With WC, we obtain for NbMoC$_{2}$ (space group P$\bar{6}$2m) a unit cell volume (12 atoms) of 129.4 Å³.
With PBEsol, we obtain for Li$_{2}$CdSnS$_{3}$Se (space group Cm) a unit cell volume (16 atoms) of 367.6 Å³.
With r2SCAN, we obtain for WMoFe$_{2}$ (space group R3m) a volume of the conventional unit cell (hexagonal axes) of 805.2 Å³, a number of atoms in the cell of 60 and a volume per atom of 13.42 Å³.
Calculations on Pt6GeSi2 (space group Fmmm) with r2SCAN yield a volume of the unit cell (36 atoms) of 570.7 Å³.
With BEEF-vdW, we obtain for α-Sr$_{3}$(PO$_{4}$)$_{2}$ a unit-cell volume (hexagonal axes, Z = 3) of 521.4 Å³.
Calculations on Zr$_{36}$Cd$_{18}$N$_{19}$ (space group P3m1) with PBEsol yield a volume of the conventional unit cell (73 atoms) of 1234 Å³.
With r2SCAN+rVV10, we obtain for alpha-MoGe$_{2}$ a unit cell volume (Z = 4) of 187.0 Å³.
With PBEsol, we obtain for CsAsS$_{2}$ (space group Cm) a unit cell volume (8 atoms) of 199.6 Å³.
With vdW-DF3-opt2, we obtain for HfZrSe$_{3}$Te (space group P3m1) a cell volume of 156.5 Å³ and a number of formula units Z of 1.
Calculations on orthorhombic Fr8HfZrTe8 (francium hafnium zirconium telluride) (space group Amm2, No. 38) with PET-MAD-S 1.6 (machine-learned potential) yield a unit cell volume (36 atoms) of 1912 Å³.
With PET-OMat-S (machine-learned potential), we obtain for spinel In2CdSe4 (space group Fd-3m) a cell volume (Z = 8) of 1554 Å³.
With HSE06, we obtain for Al$_{2}$TaC$_{2}$ (space group C2/c) a cell volume V (20 atoms) of 234.1 Å³.
Calculations on Ta$_{3}$V$_{2}$Ni (space group Cmmm) with PBEsol yield a cell volume of 178.2 Å³, a number of atoms in the cell of 12 and a volume per atom of 14.85 Å³.
With PBE, we obtain for In3GaSb4 (space group P-43m) a cell volume of 278.8 Å³ and a number of formula units Z of 1.
With PBEsol, we obtain for Sr$_{3}$Mg$_{2}$Cu$_{2}$As$_{4}$ (space group P$\bar{3}$m1) a conventional cell volume (Z = 1) of 252.3 Å³.
With PBEsol, we obtain for RhCuAl$_{4}$ (space group P4/mcc) a volume of the conventional unit cell (Z = 2) of 182.1 Å³.
With r2SCAN+SOC, we obtain for CaLaRu$_{2}$Sn$_{2}$ (space group P4mm) a cell volume of 147.0 Å³, a number of formula units Z of 1 and a volume per atom of 24.51 Å³.
With PBEsol, we obtain for AgZn$_{3}$ (space group I4/mmm) a cell volume of 115.9 Å³ and a number of atoms in the cell of 8.
Calculations on CdHg$_{3}$Te$_{4}$ (space group I$\bar{4}$2m) with PBEsol+D3(BJ) yield a unit-cell volume (16 atoms) of 537.7 Å³.
Calculations on SrLa (space group Cmmm) with r2SCAN yield a unit-cell volume of 179.7 Å³ and a number of atoms in the cell of 4.
With PBEsol, we obtain for Cd$_{2}$HgZnS$_{4}$ (space group P$\bar{4}$m2) a unit cell volume of 187.8 Å³, a number of formula units Z of 1 and a volume per atom of 23.48 Å³.
Calculations on ScTiMn$_{2}$Ge$_{2}$ (space group P$\bar{6}$2m) with r2SCAN yield a unit cell volume (18 atoms) of 293.4 Å³.
With r2SCAN+U, we obtain for LiCu$_{2}$CoO$_{4}$ (space group P2/m) a unit cell volume of 71.60 Å³ and a number of formula units Z of 1.
Calculations on Nowotny–Juza LiZnP with HSE06 yield a cell volume V (Z = 4) of 188.5 Å³ and a volume per atom of 15.71 Å³.
Calculations on BaSc$_{2}$As$_{2}$ (space group I4/mmm) with r2SCAN yield a unit cell volume (Z = 2) of 271.5 Å³.
Calculations on RbTl$_{3}$Pa$_{2}$Se$_{6}$ (space group C2/m) with r2SCAN+rVV10 yield a unit cell volume of 761.8 Å³ and a number of atoms in the cell of 24.
Calculations on In$_{5}$Te (space group Cm) with r2SCAN yield a unit cell volume (12 atoms) of 349.1 Å³ and a volume per atom of 29.09 Å³.
With r2SCAN, we obtain for Ti$_{2}$ReRh (space group Fm$\bar{3}$m) a volume of the unit cell (16 atoms) of 236.3 Å³ and a volume per atom of 14.77 Å³.
Calculations on LiRbNa$_{2}$S$_{2}$ (space group P4mm) with MS2 yield a cell volume V of 150.3 Å³, a number of formula units Z of 1 and a volume per atom of 25.05 Å³.
Calculations on Sc$_{2}$ZrN$_{2}$ (space group Immm) with r2SCAN yield a unit-cell volume (Z = 2) of 142.3 Å³.
With PBEsol, we obtain for Ga4P3As (space group P-4m2) a unit cell volume (8 atoms) of 169.6 Å³ and a volume per atom of 21.20 Å³.
Calculations on TiSn$_{2}$ (space group Fddd) with PBEsol yield a volume of the unit cell of 489.6 Å³, a number of formula units Z of 8 and a volume per atom of 20.40 Å³.